Q: What does DFT-LDA give for Cu₃V in Pm-3m (using the VIr₃ cell parameters)?
A: The density of electronic states g(E) within roughly 0.2 eV on either side of the Fermi level is 0.732 states/eV per atom, the mean carrier speed at the Fermi energy is 3.296 10⁵ m/s, the spin polarization P close to the Fermi level is -7.31 % and the maximum spin magnetic moment on a single atom is 2.010 μB.

Q: What does PET-OMat-S (machine-learned potential) give for ordered HgSe₀.₂Te₀.₈ in I-4m2 (strained +1.8% in shear between [001] and [110])?
A: The E(ε) − E(0) is 0.766 meV atom⁻¹ and the shear stress σs is 0.376 GPa.

Task: estimate the rSCAN result for wurtzite CdS in P63mc.
Answer: calculated band gap 1.50 eV
When it is measured, the band gap is 2.4 eV (295 K).

Q: What does r²SCAN+rVV10 give for SnY₂Se in R-3m?
A: The mean Bader effective charge QB of Y is 1.70 e, the mean Bader effective charge QB of Sn is -1.89 e and the mean Bader effective charge QB of Se is -1.51 e.

Q: What does r²SCAN+rVV10 give for Bi₅Rh₂ in C2/c?
A: The electronic density of states at the Fermi level N(EF) is 0.51 per eV per atom.

Q: What does r2SCAN meta-GGA give for Ag₃Ni₅ in Fmmm ([100] axis strained uniaxially by -3.6%)?
A: The net magnetic moment μ is 0.37 μB per atom.

Task: estimate the r²SCAN+rVV10 with HSE06 band edges result for tetragonal AgIn₅Se₈ (001) on rhombohedral KErS₂ (10-14) (remark: 4f levels left out).
Answer: VBO (film relative to the substrate) -0.15 eV and CBO (film relative to the substrate) -2.16 eV

Task: estimate the r²SCAN + spin-orbit coupling result for valence-band holes in NbO(PO₄) (niobium oxyphosphate) in P4/n.
Answer: maximum S²σ/τ at room temperature 28 ×10¹⁰ W/(m K² s), maximum S²σ/τ at 600 K 47 ×10¹⁰ W/(m K² s) and maximum S²σ/τ at 900 K 56 ×10¹⁰ W/(m K² s)